Simulation summary

r2SCAN meta-GGA predicts that TiS [P63/mmc] (+1.5% shear strain between [11-20] and [1-100]) (remark: without LO-TO splitting) has a maximum zone-center phonon frequency (no LO-TO splitting) of 346 cm⁻¹. r²SCAN+U predicts that kieserite-type NiSeO₄·H₂O (remark: without LO-TO splitting) has a maximum zone-center phonon frequency (no LO-TO splitting) of 3238 cm⁻¹. PET-OMAD-S (machine-learned potential) predicts that Ca2Au3Ga [Pmm2] (remark: without LO-TO splitting) has a maximum zone-center phonon frequency (no LO-TO splitting) of 210 cm⁻¹. r2SCAN meta-GGA gives monopotassium phosphoramidate [P2₁/c, no. 14] (remark: without LO-TO splitting) a maximum zone-center phonon frequency (no LO-TO splitting) of 3089 cm⁻¹. BEEF-vdW predicts that NiTi₂La [P4/mmm, no. 123] (cell parameters taken from LaSc₂Ni) (remark: without LO-TO splitting) has a maximum zone-center phonon frequency (no LO-TO splitting) of 185 cm⁻¹. r2SCAN meta-GGA gives Ba₃CO₃Cl₄ [Pnma, no. 62] (remark: without LO-TO splitting) a maximum zone-center phonon frequency (no LO-TO splitting) of 1487 cm⁻¹. PET-OMat-S (machine-learned potential) gives Mn₃CaO₆ [R3, no. 146] (remark: without LO-TO splitting) a maximum zone-center phonon frequency (no LO-TO splitting) of 598 cm⁻¹. r²SCAN+U predicts that monoclinic potassium chromium trifluoride (remark: without LO-TO splitting) has a maximum zone-center phonon frequency (no LO-TO splitting) of 509 cm⁻¹. SevenNet-l3i5 (machine-learned potential) predicts that Co₂MoNb₂Ta [Fmm2, no. 42] (remark: without LO-TO splitting) has a maximum zone-center phonon frequency (no LO-TO splitting) of 270 cm⁻¹. Stillinger-Weber (force field) predicts that Zn₅CdS₄Te₂ [P3m1, no. 156] (remark: without LO-TO splitting) has a maximum zone-center phonon frequency (no LO-TO splitting) of 442 cm⁻¹. DFT (PBEsol) predicts that Mg3ZnN2O [P4/mmm] (remark: without LO-TO splitting) has a maximum zone-center phonon frequency (no LO-TO splitting) of 738 cm⁻¹. MACE-MPA-0 (machine-learned potential) gives Sc₂AsSb [P6₃/mmc, no. 194] (remark: without LO-TO splitting) a maximum zone-center phonon frequency (no LO-TO splitting) of 260 cm⁻¹. DFT (PBEsol) gives InCuHf [Immm, no. 71] (remark: without LO-TO splitting) a maximum zone-center phonon frequency (no LO-TO splitting) of 218 cm⁻¹. PET-OMAD-S (machine-learned potential) gives SnCuY₂ [P4/mmm, no. 123] (remark: without LO-TO splitting) a maximum zone-center phonon frequency (no LO-TO splitting) of 197 cm⁻¹. HSE06 hybrid DFT gives ZrSi2 [Cmcm] (-3% biaxial strain in the (001) plane, other dimensions held) (remark: without LO-TO splitting) a maximum zone-center phonon frequency (no LO-TO splitting) of 477 cm⁻¹. r2SCAN meta-GGA gives PdScLiGe [F-43m, no. 216] (remark: without LO-TO splitting) a maximum zone-center phonon frequency (no LO-TO splitting) of 379 cm⁻¹.